First-principles data

PET-MAD-S 1.6+D3(BJ) (machine-learned potential) predicts that BeZnTe2 (Pmn21) has a frequency of the lowest Γ-point optical mode (negative values denote imaginary frequencies) of 57.24 cm-1.
SevenNet-l3i5 (machine-learned potential) gives Hf₂RuW (#123) a frequency of the lowest Γ-point optical mode (negative values denote imaginary frequencies) of 81.21 cm-1.
PET-OMat-S (machine-learned potential) predicts that CdCoFe₁₄ (#65) has a frequency of the lowest Γ-point optical mode (negative values denote imaginary frequencies) of 80.26 cm-1.
PBEsol gives CaMg₃Se₄ (#8) (ε_[010] = -3.6%, uniaxial) a frequency of the lowest Γ-point optical mode (negative values denote imaginary frequencies) of 27.13 cm-1, a ⟨ε∞⟩ of 4.645 and a n_avg (long-wavelength limit, mean over directions) of 2.155.
EAM (force field) predicts that AlCu (#221) ((001) plane strained biaxially by +0.8%) has a frequency of the lowest Γ-point optical mode (negative values denote imaginary frequencies) of 382.2 cm-1.
r2SCAN predicts that Cu₂LaPt (#160) (lattice fixed to that of LaNiCu₂) has a frequency of the lowest Γ-point optical mode (negative values denote imaginary frequencies) of 89.99 cm-1.
PBEsol predicts that Pb6S2Se3Te (P2/m) has a frequency of the lowest Γ-point optical mode (negative values denote imaginary frequencies) of 32.90 cm-1, an average κL at 300 K of 1.217 W m-1 K-1 and a κl,avg (300 K, no isotope scattering) of 1.219 W m-1 K-1.
PBEsol gives LaTeBr (P4/nmm) a frequency of the lowest Γ-point optical mode (negative values denote imaginary frequencies) of 58.76 cm-1, an average κL at 300 K of 2.848 W m-1 K-1, a κL perpendicular to c at 300 K of 3.052 W m-1 K-1, a c-axis lattice thermal conductivity at 300 K of 2.441 W m-1 K-1 and a κl,avg (300 K, no isotope scattering) of 2.874 W m-1 K-1.
PET-OMat-S+D3(BJ) (machine-learned potential) gives Ba2LaRuO6 (R-3) (+1% uniaxial strain along [0001]) (remark: not the ground state) a frequency of the lowest Γ-point optical mode (negative values denote imaginary frequencies) of -28.02 cm-1.
SevenNet-l3i5 (machine-learned potential) gives O₂Sn (#61) a frequency of the lowest Γ-point optical mode (negative values denote imaginary frequencies) of 85.79 cm-1.
HSE06 predicts that AlCuSe₂ (#84) has a frequency of the lowest Γ-point optical mode (negative values denote imaginary frequencies) of 55.31 cm-1.
MACE-MPA-0+D3(BJ) (machine-learned potential) predicts that Ca₂ClInO₃ (#129) has a frequency of the lowest Γ-point optical mode (negative values denote imaginary frequencies) of -153.2 cm-1.